Calculated properties

formula & symmetry & functional & result \\
\hline
Mn4AuGaC2 & P-6m2 & r²SCAN & ε$_2$ at 0.5 eV excluding the intraband (Drude) term 48; ε$_2$ at 0.75 eV excluding the intraband (Drude) term 77; ε$_2$ at 1 eV excluding the intraband (Drude) term 45; ε$_2$ at 1.25 eV excluding the intraband (Drude) term 36; ε$_2$ at 1.5 eV excluding the intraband (Drude) term 30; ε$_2$ at 2 eV excluding the intraband (Drude) term 24 \\
TaW$_4$ & I4/m, tetragonal & r²SCAN & ε$_2$ at 3 eV excluding the intraband (Drude) term 19; ε$_2$ at 5 eV excluding the intraband (Drude) term 19 \\
Sr3Pt8Au & R3m & r²SCAN & ε$_2$ at 0.5 eV excluding the intraband (Drude) term 50; ε$_2$ at 0.75 eV excluding the intraband (Drude) term 42; ε$_2$ at 1 eV excluding the intraband (Drude) term 31; ε$_2$ at 1.25 eV excluding the intraband (Drude) term 25; ε$_2$ at 1.5 eV excluding the intraband (Drude) term 33; ε$_2$ at 2 eV excluding the intraband (Drude) term 19 \\
NbSi & P2$_1$3, cubic & r²SCAN & ε$_2$ at 3 eV excluding the intraband (Drude) term 14; ε$_2$ at 5 eV excluding the intraband (Drude) term 11 \\